Formula; Space group; Theory; Volume-normalized absorption cross section of a small nanosphere in water (400–700 nm) [μm²/μm³]; Volume-normalized absorption cross section of a small nanosphere in water (700–1350 nm) [μm²/μm³]
ZrTaC2; R-3m; r²SCAN; 15; 12